Simulation summary

Within rev-vdW-DF2, BiSe [I4/mmm] is found to have a calculated band gap of 0.00 eV.
Rb2CdF4 [I4/mmm] was studied in PBEsol, where its calculated band gap equals 3.82 eV.
Within r2SCAN, Gd2IrLiO6 [P21/c] is found to have a calculated band gap of 0.00 eV.
BN2Sc [P3m1] was studied in DD-PBE0, where its calculated band gap equals 2.92 eV.
AlCuIn4Te8 [P-42m] was studied in LDA, where its calculated band gap equals 0.25 eV.
Within WC, S4SiZr [I41/amd] (under 1 GPa) is found to have a calculated band gap of 1.40 eV.
AsLuO8PY [I-4m2] was studied in HISS, where its calculated band gap equals 7.54 eV.
Within HSE06, NiAs-type AlP [P63/mmc] (biaxial ε_∥ = -2.25%, (11-20) plane) is found to have a calculated band gap of 0.00 eV. As measured, unstrained AlP (F-43m) has a band gap of 2.45 eV (300 K).
the SnTaTi(001) surface [I4/mmm] (7.3 Å thin film) was studied in HSE06, where its calculated band gap equals 0.00 eV.
Within HSEsol, a freestanding sheet of GaInTe2 [P3m1] (2-layer stack) is found to have a calculated band gap of 1.49 eV.
Within DD-RSH-CAM, BiSbSe3 [P21/m] is found to have a calculated band gap of 0.95 eV.
Cr2Ge2Np [Immm] was studied in r2SCAN, where its calculated band gap equals 0.00 eV.